PBEsol+DMFT run on Co2NiRu (R3m, rhombohedral) finished: electronic heat capacity coefficient γ = 48.84 mJ/(mol K²)
r2SCAN, harmonic, at constant volume run on LaN4Th3 (Cmmm, orthorhombic), element: Th finished: harmonic heat capacity at 298 K by r2SCAN = 179.2 J/(mol K)
r2SCAN meta-GGA run on IrP4Si4 (P1, triclinic) finished: energy above hull = 100 meV/atom, cohesive energy = 4.73 eV/atom, states at Fermi level = 0.38 per eV per atom, unenhanced Sommerfeld coefficient = 8.10 mJ/(mol K²), density = 4.67 g/cm³, formation energy with spin-orbit coupling = -0.352 eV/atom
r2SCAN, quasi-harmonic to first order, at constant pressure, with the electrons' part, if any run on Os3W (P6_3/mmc, hexagonal) finished: heat capacity at constant pressure at 300 K by r2SCAN = 98.0 J/(mol K)
r2SCAN meta-GGA run on Li2BaSiO4 (P63cm) finished: isochoric heat capacity (50 K) = 24.8 J/(mol K), isochoric heat capacity (100 K) = 56.8 J/(mol K), isochoric heat capacity (200 K) = 108.8 J/(mol K), isochoric heat capacity (298 K) = 140.8 J/(mol K), isochoric heat capacity (600 K) = 179.2 J/(mol K), isochoric heat capacity (1000 K) = 191.2 J/(mol K)
r2SCAN meta-GGA run on SrAg6Si2 (P4/mmm) finished: energy above hull = 26 meV/atom, cohesive energy = 3.30 eV/atom, states at Fermi level = 0.27 per eV per atom, unenhanced Sommerfeld coefficient = 5.67 mJ/(mol K²), density = 7.69 g/cm³
r2SCAN meta-GGA run on K2Mn2S6U (C2/m, monoclinic) finished: energy above hull = 3 meV/atom, cohesive energy = 4.23 eV/atom, states at Fermi level = 0.15 per eV per atom, unenhanced Sommerfeld coefficient = 4.0 mJ/(mol K²), density = 3.76 g/cm³, formation energy with spin-orbit coupling = -1.390 eV/atom
r2SCAN, harmonic, at constant volume run on Al2Ca2Ge2Te (P3m1, trigonal) finished: harmonic heat capacity at 298 K by r2SCAN = 162.4 J/(mol K)
r2SCAN meta-GGA run on LaAuZn2Ge (I4mm) finished: energy above hull = 0.0 meV/atom, cohesive energy = 3.48 eV/atom, states at Fermi level = 0.41 per eV per atom, unenhanced Sommerfeld coefficient = 4.75 mJ/(mol K²), density = 8.88 g/cm³, formation energy with spin-orbit coupling = -0.664 eV/atom
PET-OMAD-S (machine-learned potential) run on CaIn2P2 (R-3m) finished: entropy at 298.15 K = 167.10 J/(mol K)
r2SCAN+rVV10 run on amorphous C56Si26H18 at 2.434 g/cm³ (remark: a learned potential made the glass) finished: vibrational entropy at 300 K = 0.971 k_B per atom, zero-point energy = 154 meV/atom
PBEsol+DMFT run on CuFe4Ge2Ir (P-4m2, tetragonal) finished: electronic heat capacity coefficient γ = 182.16 mJ/(mol K²)
r2SCAN meta-GGA run on Ba8In3 (Pm-3m, cubic) finished: energy above hull = 87 meV/atom, cohesive energy = 2.43 eV/atom, states at Fermi level = 0.62 per eV per atom, unenhanced Sommerfeld coefficient = 16.2 mJ/(mol K²), density = 3.97 g/cm³
a learned potential, harmonic, at constant volume, without any electrons' part, on a structure that the potential relaxed and DFT didn't run on Ba3Ir2O9 (P6_3/mmc, hexagonal) finished: harmonic heat capacity at 298 K by a learned potential = 279 J/(mol K)
r2SCAN meta-GGA run on BLa2PdPt6 (R-3m, rhombohedral) finished: energy above hull = 71 meV/atom, cohesive energy = 6.09 eV/atom, states at Fermi level = 0.70 per eV per atom, unenhanced Sommerfeld coefficient = 16.4 mJ/(mol K²), density = 13.85 g/cm³, formation energy with spin-orbit coupling = -0.832 eV/atom
r2SCAN meta-GGA run on B3CHf3 (Cmcm, orthorhombic) finished: energy above hull = 38 meV/atom, cohesive energy = 7.45 eV/atom, states at Fermi level = 0.25 per eV per atom, unenhanced Sommerfeld coefficient = 4.06 mJ/(mol K²), density = 11.9 g/cm³, formation energy with spin-orbit coupling = -0.983 eV/atom